Computed values

Zn2RhSc3 [No. 123] was studied in PBEsol+DMFT, where its γel equals 9.978 mJ/(mol K²). Within PBEsol+DMFT, Sn2PdCa [No. 63] is found to have a γel of 2.856 mJ/(mol K²). Within PBEsol+DMFT, NbAsS [No. 71] (-3% uniaxial strain along [001]) is found to have a γel of 6.534 mJ/(mol K²). In3NiAu3Pd2 [No. 189] (at 5 GPa) was studied in PBEsol+DMFT, where its γel equals 12.483 mJ/(mol K²). Within PBEsol+DMFT, Ti4RhCo3 [P4/mmm] (on the lattice of Sc4RhCo3) is found to have a γel of 53.224 mJ/(mol K²). Within PBEsol+DMFT, Ni3Al3Co4 [No. 156] is found to have a γel of 79.31 mJ/(mol K²). Within PBEsol+DMFT, TiTe [No. 109] (on the lattice of HfTe) is found to have a γel of 1.212 mJ/(mol K²). Within PBEsol+DMFT, the (10-10) surface of MoCo5 [P-62m] (7.5 Å film) is found to have a γel of 103.98 mJ/(mol K²). Within PBEsol+DMFT, the (111) surface of Pd3Ag [Pm-3m] (4.5 Å film) is found to have a γel of 11.212 mJ/(mol K²). Within PBEsol+DMFT, AgRhZr4 [No. 65] is found to have a γel of 7.722 mJ/(mol K²). NiPrC2 [No. 38] was studied in PBEsol+DMFT, where its γel equals 4.932 mJ/(mol K²). Within PBEsol+DMFT, FeB-type MnB (-0.75% uniaxial strain along [010]) is found to have a γel of 17.520 mJ/(mol K²). When unstrained MnB (Pnma) is measured, the Sommerfeld coefficient is 5.48 mJ/(mol K²). Within PBEsol+DMFT, NbTa2HfC4 [No. 25] is found to have a γel of 6.632 mJ/(mol K²). Within PBEsol+DMFT, Co3Ir3Mo2 [No. 6] (+0.5% uniaxial strain along [100]) is found to have a γel of 29.744 mJ/(mol K²). Ni2AuCu [I-4m2] was studied in PBEsol+DMFT, where its γel equals 26.752 mJ/(mol K²). corundum-type V2O3 [R-3c] (+1% uniaxial strain along [11-20]) was studied in PBEsol+DMFT, where its γel equals 76.35 mJ/(mol K²).